| Crystal | Symmetry | System | Functional | BEEF-vdW energy relative to the mixture of competing phases [meV/atom] |
|---|---|---|---|---|
| BeGa2GeN4 | Pc | compare: mixture | BEEF-vdW against the same mixture relaxed again | 12 |
| Sr3SnOSe4 | Pca21 | compare: mixture | BEEF-vdW against the same mixture relaxed again | -4 |